DFT results

| Formula | Space group | Theory | Remark | Total spin moment [μB/formula unit] |
|---|---|---|---|---|
| MgCd2Te3 | Cc | r²SCAN+rVV10 | - | 0.00 |
| Mn3S2Te | P63mc | PBEsol | another spin order may be lower | 14.51 |